Simulation summary

CHGNet 0.3.0 (machine-learned potential) run on CdCuGd (space group P-62m) finished: conventional cell volume (9 atoms) = 193.4 Å³, volume per atom = 21.49 Å³
r2SCAN meta-GGA run on ordered PbSnSe0.25Te1.75 (space group R3m) finished: conventional cell volume (hexagonal axes, 48 atoms) = 1579 Å³, volume per atom = 32.89 Å³
r2SCAN meta-GGA run on Ag4PtBa7 (space group Cm) finished: conventional cell volume (24 atoms) = 1008 Å³, volume per atom = 42.00 Å³
MACE-MPA-0 (machine-learned potential) run on Co4HfZrSi2Ge2 (space group Amm2) finished: conventional cell volume = 281.0 Å³, number of atoms in the cell = 20, volume per atom = 14.05 Å³
r2SCAN+rVV10 run on full-Heusler TiFe2Si finished: conventional cell volume (16 atoms) = 178.7 Å³
r2SCAN+rVV10 run on Rh3InPb2 (space group P6/mmm) finished: conventional cell volume = 121.7 Å³, number of formula units Z = 1, volume per atom = 20.28 Å³
HSE06 hybrid DFT run on Cd2SnSiAs4 (space group I-42m) finished: conventional cell volume = 417.5 Å³, number of formula units Z = 2
LAK run on FeLaBa2O6 (space group Fm-3m) (remark: not the ground state) finished: conventional cell volume = 611.0 Å³, number of atoms in the cell = 40